Calculated properties

## orthorhombic rubidium trisulfide (No. 36), holes
r2SCAN + SOC results
highest power factor over relaxation time (300 K): 7.4 ×10¹⁰ W/(m K² s)
highest power factor over relaxation time (600 K): 7.8 ×10¹⁰ W/(m K² s)
highest power factor over relaxation time (900 K): 6.9 ×10¹⁰ W/(m K² s)

## monoclinic Sr₂Mg₃H₁₀ (No. 12), holes
r2SCAN + SOC results
highest power factor over relaxation time (300 K): 11 ×10¹⁰ W/(m K² s)
highest power factor over relaxation time (600 K): 23 ×10¹⁰ W/(m K² s)
highest power factor over relaxation time (900 K): 32 ×10¹⁰ W/(m K² s)

## cubic Ba₂TbSbO₆ (No. 225), n-type conduction
r2SCAN + SOC results
highest power factor over relaxation time (with a coefficient of at least 100 microvolt per K, 300 K): 2.6 ×10¹⁰ W/(m K² s)
highest power factor over relaxation time (with a coefficient of at least 100 microvolt per K, 600 K): 24 ×10¹⁰ W/(m K² s)

## alpha-magnesium antimonide, n-type conduction
r2SCAN + SOC results
remark: The undoped crystal's own electrons and holes change the coefficient by 10 μV/K or more up to 10¹⁸ per cm³ at 600 K and up to 10¹⁹ at 900 K, and the second set's often at heavier doping and lower temperature too. Those values hang on the gap, and on giving electrons and holes the same relaxation time. r2SCAN usually makes a gap too narrow. HSE06 gives these bands a gap of 0.48 eV
highest power factor over relaxation time (300 K): 18 ×10¹⁰ W/(m K² s)
highest power factor over relaxation time (600 K): 57 ×10¹⁰ W/(m K² s)
highest power factor over relaxation time (900 K): 97 ×10¹⁰ W/(m K² s)

## cubic perovskite RbHgF₃ (No. 221), n-type conduction
r2SCAN + SOC results
remark: The undoped crystal's own electrons and holes change the coefficient by 10 μV/K or more up to 10¹⁸ per cm³ at 900 K, and the second set's often at heavier doping and lower temperature too. Those values hang on the gap, and on giving electrons and holes the same relaxation time. r2SCAN usually makes a gap too narrow. HSE06 gives these bands a gap of 2.21 eV
highest power factor over relaxation time (300 K): 2.6 ×10¹⁰ W/(m K² s)
highest power factor over relaxation time (600 K): 7.1 ×10¹⁰ W/(m K² s)
highest power factor over relaxation time (900 K): 13 ×10¹⁰ W/(m K² s)

## tetragonal La₂Zr₂O₅Se₂ (No. 139), n-type conduction
r2SCAN + SOC results
highest power factor over relaxation time (300 K): 13 ×10¹⁰ W/(m K² s)
highest power factor over relaxation time (600 K): 26 ×10¹⁰ W/(m K² s)
highest power factor over relaxation time (900 K): 38 ×10¹⁰ W/(m K² s)

## monoclinic Cu₂ZnSiTe₃S (No. 8), holes
r2SCAN + SOC results
remark: The undoped crystal's own electrons and holes change the coefficient by 10 μV/K or more up to 10¹⁸ per cm³ at 600 K and up to 10¹⁹ at 900 K, and the second set's often at heavier doping and lower temperature too. Those values, of which some even have their sign reversed, hang on the gap, and on giving electrons and holes the same relaxation time. r2SCAN usually makes a gap too narrow. HSE06 gives these bands a gap of 1.02 eV
highest power factor over relaxation time (with a coefficient of at least 100 microvolt per K, 300 K): 4.7 ×10¹⁰ W/(m K² s)

## β-silver metavanadate (No. 8), n-type conduction
HSE06 + SOC results
highest power factor over relaxation time (300 K): 12 ×10¹⁰ W/(m K² s)
highest power factor over relaxation time (600 K): 21 ×10¹⁰ W/(m K² s)
highest power factor over relaxation time (900 K): 23 ×10¹⁰ W/(m K² s)

## orthorhombic Cu₂SnSeS₂ (No. 36), n-type conduction
HSE06 + SOC results
highest power factor over relaxation time (with a coefficient of at least 100 microvolt per K, 300 K): 1.2 ×10¹⁰ W/(m K² s)
highest power factor over relaxation time (with a coefficient of at least 100 microvolt per K, 600 K): 3.9 ×10¹⁰ W/(m K² s)

## trigonal potassium pentavanadate (No. 157), n-type conduction
HSE06 + SOC results
highest power factor over relaxation time (300 K): 19 ×10¹⁰ W/(m K² s)
highest power factor over relaxation time (600 K): 30 ×10¹⁰ W/(m K² s)
highest power factor over relaxation time (900 K): 31 ×10¹⁰ W/(m K² s)

## rhombohedral calcium zirconate (No. 161), n-type conduction
HSE06 + SOC results
highest power factor over relaxation time (300 K): 12 ×10¹⁰ W/(m K² s)
highest power factor over relaxation time (600 K): 39 ×10¹⁰ W/(m K² s)
highest power factor over relaxation time (900 K): 59 ×10¹⁰ W/(m K² s)

## rhombohedral KLi₆TaO₆ (No. 166), holes
HSE06 + SOC results
highest power factor over relaxation time (with a coefficient of at least 100 microvolt per K, 300 K): 6.1 ×10¹⁰ W/(m K² s)

## trigonal Ti₂SnO₆ (No. 162), n-type conduction
r2SCAN + SOC results
highest power factor over relaxation time (300 K): 7.7 ×10¹⁰ W/(m K² s)
highest power factor over relaxation time (600 K): 21 ×10¹⁰ W/(m K² s)
highest power factor over relaxation time (900 K): 38 ×10¹⁰ W/(m K² s)

## BaTa2O6 (Pmma), electrons
HSE06 + SOC results
highest power factor over relaxation time (300 K): 11 ×10¹⁰ W/(m K² s)
highest power factor over relaxation time (600 K): 23 ×10¹⁰ W/(m K² s)
highest power factor over relaxation time (900 K): 36 ×10¹⁰ W/(m K² s)

## triclinic Ag₆SeSF₂ (No. 1), n-type conduction
r2SCAN + SOC results
remark: The undoped crystal's own electrons and holes change the coefficient by 10 μV/K or more up to 10¹⁸ per cm³ at 900 K, and the second set's often at heavier doping and lower temperature too. Those values hang on the gap, and on giving electrons and holes the same relaxation time. r2SCAN usually makes a gap too narrow. HSE06 gives these bands a gap of 1.28 eV
highest power factor over relaxation time (with a coefficient of at least 100 microvolt per K, 300 K): 2.9 ×10¹⁰ W/(m K² s)
highest power factor over relaxation time (with a coefficient of at least 100 microvolt per K, 600 K): 9.6 ×10¹⁰ W/(m K² s)

## cubic La₂Pt₂O₇ (No. 227), holes
HSE06 + SOC results
remark: The holes are so heavy that they may hop rather than move in bands, which the calculation assumes
highest power factor over relaxation time (300 K): 9.7 ×10¹⁰ W/(m K² s)
highest power factor over relaxation time (600 K): 15 ×10¹⁰ W/(m K² s)
highest power factor over relaxation time (900 K): 18 ×10¹⁰ W/(m K² s)

## β-arsenic telluride (No. 166), n-type conduction
r2SCAN + SOC results
remark: The undoped crystal's own electrons and holes change the coefficient by 10 μV/K or more up to 10¹⁸ per cm³ at 300 K, up to 10¹⁹ at 600 K and up to 10²⁰ at 900 K, and the second set's often at heavier doping and lower temperature too. Those values hang on the gap, and on giving electrons and holes the same relaxation time. r2SCAN usually makes a gap too narrow. HSE06 gives these bands a gap of 0.38 eV
highest power factor over relaxation time (with a coefficient of at least 100 microvolt per K, 300 K): 15 ×10¹⁰ W/(m K² s)

## orthorhombic CaPtP (No. 26), n-type conduction
r2SCAN + SOC results
remark: The undoped crystal's own electrons and holes change the coefficient by 10 μV/K or more up to 10²⁰ per cm³ at 300 K, up to 10²⁰ at 600 K and up to 10²¹ at 900 K, and the second set's often at heavier doping and lower temperature too. Those values hang on the overlap, and on giving electrons and holes the same relaxation time. r2SCAN can close a real gap. HSE06 gives these bands no gap
highest power factor over relaxation time (300 K): 7.9 ×10¹⁰ W/(m K² s)
highest power factor over relaxation time (600 K): 24 ×10¹⁰ W/(m K² s)
highest power factor over relaxation time (900 K): 34 ×10¹⁰ W/(m K² s)

## Bi3SbS6 (P21/m), electrons
r2SCAN + SOC results
remark: The undoped crystal's own electrons and holes change the coefficient by 10 μV/K or more up to 10¹⁸ per cm³ at 900 K, and the second set's often at heavier doping and lower temperature too. Those values hang on the gap, and on giving electrons and holes the same relaxation time. r2SCAN usually makes a gap too narrow. HSE06 gives these bands a gap of 1.19 eV
highest power factor over relaxation time (300 K): 5.5 ×10¹⁰ W/(m K² s)
highest power factor over relaxation time (600 K): 9.8 ×10¹⁰ W/(m K² s)
highest power factor over relaxation time (900 K): 14 ×10¹⁰ W/(m K² s)

## tetragonal Al₂GeO (No. 122), n-type conduction
HSE06 + SOC results
highest power factor over relaxation time (300 K): 2.5 ×10¹⁰ W/(m K² s)
highest power factor over relaxation time (600 K): 7.6 ×10¹⁰ W/(m K² s)
highest power factor over relaxation time (900 K): 15 ×10¹⁰ W/(m K² s)

## orthorhombic Ge₂SeS (No. 26), holes
HSE06 + SOC results
highest power factor over relaxation time (with a coefficient of at least 100 microvolt per K, 300 K): 10 ×10¹⁰ W/(m K² s)

## tetragonal vanadium nitride (No. 109), n-type conduction
r2SCAN + SOC results
remark: The undoped crystal's own electrons and holes change the coefficient by 10 μV/K or more up to 10¹⁹ per cm³ at 300 K, up to 10²⁰ at 600 K and up to 10²¹ at 900 K, and the second set's often at heavier doping and lower temperature too. Those values, of which some even have their sign reversed, hang on the gap, and on giving electrons and holes the same relaxation time. r2SCAN usually makes a gap too narrow. HSE06 gives these bands a gap of 0.34 eV
highest power factor over relaxation time (300 K): 37 ×10¹⁰ W/(m K² s)
highest power factor over relaxation time (600 K): 91 ×10¹⁰ W/(m K² s)
highest power factor over relaxation time (900 K): 110 ×10¹⁰ W/(m K² s)

## triclinic BaY₂Si₂O₇F₂ (No. 2), holes
r2SCAN + SOC results
remark: The holes are so heavy that they may hop rather than move in bands, which the calculation assumes
highest power factor over relaxation time (300 K): 3.6 ×10¹⁰ W/(m K² s)
highest power factor over relaxation time (600 K): 3.4 ×10¹⁰ W/(m K² s)
highest power factor over relaxation time (900 K): 3.3 ×10¹⁰ W/(m K² s)

## cubic GeAs₄Se₈ (No. 216), holes
HSE06 + SOC results
highest power factor over relaxation time (300 K): 23 ×10¹⁰ W/(m K² s)
highest power factor over relaxation time (600 K): 47 ×10¹⁰ W/(m K² s)
highest power factor over relaxation time (900 K): 66 ×10¹⁰ W/(m K² s)

## tetragonal LiErO₂, n-type conduction
r2SCAN + SOC results
highest power factor over relaxation time (300 K): 2.9 ×10¹⁰ W/(m K² s)
highest power factor over relaxation time (600 K): 9.3 ×10¹⁰ W/(m K² s)
highest power factor over relaxation time (900 K): 21 ×10¹⁰ W/(m K² s)

## monoclinic YMoN₃ (No. 11), holes
r2SCAN + SOC results
highest power factor over relaxation time (300 K): 20 ×10¹⁰ W/(m K² s)
highest power factor over relaxation time (600 K): 45 ×10¹⁰ W/(m K² s)
highest power factor over relaxation time (900 K): 59 ×10¹⁰ W/(m K² s)

## monoclinic scandium(III) sulfide (No. 15), n-type conduction
r2SCAN + SOC results
highest power factor over relaxation time (300 K): 14 ×10¹⁰ W/(m K² s)
highest power factor over relaxation time (600 K): 33 ×10¹⁰ W/(m K² s)
highest power factor over relaxation time (900 K): 52 ×10¹⁰ W/(m K² s)

## LiGaO2 (Pna21), holes
HSE06 + SOC results
highest power factor over relaxation time (300 K): 12 ×10¹⁰ W/(m K² s)
highest power factor over relaxation time (600 K): 30 ×10¹⁰ W/(m K² s)
highest power factor over relaxation time (900 K): 40 ×10¹⁰ W/(m K² s)

## CaAgAsO4 (Cmcm), holes
r2SCAN + SOC results
highest power factor over relaxation time (300 K): 24 ×10¹⁰ W/(m K² s)
highest power factor over relaxation time (600 K): 48 ×10¹⁰ W/(m K² s)
highest power factor over relaxation time (900 K): 59 ×10¹⁰ W/(m K² s)

## cubic perovskite lanthanum gallate, holes
r2SCAN + SOC results
highest power factor over relaxation time (300 K): 120 ×10¹⁰ W/(m K² s)
highest power factor over relaxation time (600 K): 180 ×10¹⁰ W/(m K² s)
highest power factor over relaxation time (900 K): 200 ×10¹⁰ W/(m K² s)

## monoclinic Ba₆PtS₅ (No. 12), n-type conduction
r2SCAN + SOC results
highest power factor over relaxation time (300 K): 13 ×10¹⁰ W/(m K² s)
highest power factor over relaxation time (600 K): 12 ×10¹⁰ W/(m K² s)
highest power factor over relaxation time (900 K): 12 ×10¹⁰ W/(m K² s)

## monoclinic Ag₄P₂S₇ (No. 15), n-type conduction
HSE06 + SOC results
highest power factor over relaxation time (300 K): 7.4 ×10¹⁰ W/(m K² s)
highest power factor over relaxation time (600 K): 16 ×10¹⁰ W/(m K² s)